Computed values

- In2Ga2AsSb3 [Pmm2, orthorhombic]: GGA-PBEsol cell volume V (8 atoms) 239.5 Å³
- Y4Co3RuO14 [R-3m]: r2SCAN+U cell volume V (hexagonal axes) 731.9 Å³, number of formula units Z 3
- LuBO3 [R-3c]: PBE0 cell volume V (hexagonal axes) 1156 Å³, number of formula units Z 18
- Li4Ti3O8 [C2]: r2SCAN+U cell volume V (30 atoms) 287.1 Å³, volume per atom 9.570 Å³
- HfSn2PtS8 [P3m1]: r2SCAN+rVV10 cell volume V (12 atoms) 263.4 Å³
- Ga4AlIn3As6Sb2 [Cm, monoclinic]: GGA-PBEsol cell volume V 838.9 Å³, number of atoms in the cell 32
- InSeO3F [P2_1/m, monoclinic]: HSE cell volume V 181.0 Å³, number of formula units Z 2
- Cu4AlGa2BS8 [C2]: PET-OMAD-S (machine-learned potential) cell volume V (Z = 2) 544.3 Å³
- YInAl2O6 [R32, rhombohedral]: GGA-PBEsol cell volume V (hexagonal axes, Z = 3) 300.4 Å³
- ZnIn2GeO6 [P-3m1]: rev-vdW-DF2 cell volume V (Z = 1) 127.6 Å³
- RbTlO2 [R-3m, rhombohedral]: r2SCAN+rVV10 cell volume V (hexagonal axes, 12 atoms) 199.3 Å³
- aluminum sulfide [R-3c, rhombohedral]: r²SCAN cell volume V (hexagonal axes, 30 atoms) 517.3 Å³